Calculated properties

- V₂CuSn in C2/m, no. 12: r2SCAN meta-GGA unit cell volume 728.2 Å³, number of formula units Z 12, volume per atom 15.17 Å³